DFT results

With r²SCAN, we obtain for CaGeTe2 (space group Pm) a NLO coefficient d_powder of 390 pm/V, a maximum SHG coefficient d for parallel pump and harmonic polarizations of 664 pm/V and a Miller's delta of 0.247 pm/V.
Calculations on irarsite (IrAsS) (space group P2_13, #198) with r²SCAN yield a NLO coefficient d_powder of 2.49 pm/V, a maximum SHG coefficient d for parallel pump and harmonic polarizations of 3.40 pm/V, a refr. index of 3.719 and a Miller's delta of 0.001 pm/V.
Calculations on orthorhombic AgInS2 with r²SCAN yield a NLO coefficient d_powder of 6.92 pm/V, a maximum SHG coefficient d for parallel pump and harmonic polarizations of 14.7 pm/V and a Miller's delta of 0.043 pm/V.
Calculations on V2O5 (space group Fdd2) with r²SCAN yield a NLO coefficient d_powder of 4.49 pm/V, a maximum SHG coefficient d for parallel pump and harmonic polarizations of 6.18 pm/V and a Miller's delta of 0.468 pm/V.
Calculations on Mg2CdZn2Te5 (space group I-4m2) with r²SCAN yield a NLO coefficient d_powder of 26.8 pm/V, a maximum SHG coefficient d for parallel pump and harmonic polarizations of 36.6 pm/V and a Miller's delta of 0.164 pm/V.